r2SCAN+rVV10 gives monoclinic Sn1 Te5 Zr4 (space group C2/m, monoclinic) a N(EF) of 0.43 per eV per atom.

r2SCAN meta-GGA predicts that trigonal N1 Sc1 Zr1 (space group P3m1, trigonal) has a L* of 72, a CIE a* of -1, a b* of 8 and a chroma C* of 8.

r2SCAN meta-GGA gives rhombohedral Al1 Au4 Y1 Zn2 (space group R-3m, rhombohedral) a shear modulus μ of 32.1 GPa, a Young's modulus (Y) of 87.7 GPa, a Poisson ratio of 0.37, a calculated density of 11.9 g/cm3, a bulk modulus −V(∂P/∂V) of 104 GPa and a universal anisotropy of 1.1.

r2SCAN with HSE06 band edges predicts that W2B on 4H-SiC(000-1) (remark: this method failed its lab check) has an n-type barrier height of 1.30 eV and a p-type barrier height of 1.84 eV.

r2SCAN+U gives tetragonal Ce1 Cl2 La1 O2 (space group P4mm, tetragonal) an energy above the convex hull of 1 meV/atom and a calculated density of 5.45 g/cm3.

evGW@r2SCAN predicts that Ca2LaNbO6 (space group C2/m) has a computed band-gap energy of 5.3 eV.

r2SCAN+U gives tetragonal Co1 F1 O2 Sr1 (space group P4/nmm, tetragonal) (remark: the magnetic order is undecided) a maximum magnetic moment on an individual atom of 2.72 μ_B and a μ0M of 0.00 T.

r2SCAN + spin-orbit coupling gives Cu2MgTiSe4 (space group I-42m) (remark: The undoped crystal's own electrons and holes change the coefficient by 10 μV/K or more up to 10¹⁸ per cm³ at 600 K and up to 10¹⁹ at 900 K, and the second set's often at heavier doping and lower temperature too. Those values hang on the gap, and on giving electrons and holes the same relaxation time. r2SCAN usually makes a gap too narrow. HSE06 gives these bands a gap of 1.71 eV) a S (undoped, 600 K) of -166 μV/K and a S (undoped, 900 K) of -49 μV/K.

r2SCAN+rVV10 gives hexagonal Br3 Cl3 Zr2 (space group P-62m, hexagonal) (temperature: 300 K) a lattice thermal conductivity along the a axis within a single 100 nm grain of 0.43 W/m·K, an intragrain lattice thermal conductivity along b for a grain size of 100 nm of 0.43 W/m·K and an intragranular κ_lat along the c axis (grain size 100 nm) of 4.5 W/m·K.

r2SCAN+rVV10 gives hexagonal O3 Os1 Rb2 (space group P63/m, hexagonal) a magnitude of the Os spin magnetic moment with spin-orbit coupling of 0.68 μ_B and a magnitude of the O spin magnetic moment with spin-orbit coupling of 0.18 μ_B.

r2SCAN meta-GGA gives YH2 on SiGe(001) a specific interfacial energy of -0.24 J m-2.

r2SCAN meta-GGA predicts that the (001) surface of Sc6Ru5Si (space group Cmmm) (ending in 3 Sc over 3 Ru) has a work function φ of 2.9 eV.

r2SCAN meta-GGA gives BaCa2MgCu (space group P4/mmm) a μ0M of 0.037 T and a spin polarization at the Fermi level of -28 %.

MACE-MPA-0 (machine-learned potential) gives the (10-10) surface of Cu3Sn (space group P63/mmc) (4.8 Å film) a surface formation energy of 0.7 J m-2.

SCAN0 gives Na2MgH4 (space group I4/mmm) (remark: doubtful: the cell isn't fully relaxed) an atomic volume of 12 Å³ per atom.

the Boltzmann equation for a metal (on r2SCAN's electron-phonon coupling, with PBEsol's spin-orbit correction) gives LiPtCu6 (space group Fm-3m) (spin-orbit: if heavy) a ρph(300 K) from r2SCAN with any SOC correction of 6.24 μΩ cm, a r2SCAN electron-phonon resistivity at 300 K in the lowest-resistivity direction, including any SOC correction of 6.24 μΩ cm, a r2SCAN electrical resistivity anisotropy ratio (max/min, including any SOC correction) of 1.00, an electronic mean free path ℓ at T = 300 K from r²SCAN, with any spin–orbit coupling correction included of 21.6 nm, a τ_Drude(300 K) of 28.8 fs and a ρ(300 K) for 8 nm × 8 nm wire (r2SCAN, SOC-corrected where applicable) of 22.3 μΩ cm.